compound & space group & theory & cell volume [Å³] & number of formula units Z \\
\hline
Sc2AlInN4 & Cm & SevenNet-l3i5 (machine-learned potential) & 179.2 & 2 \\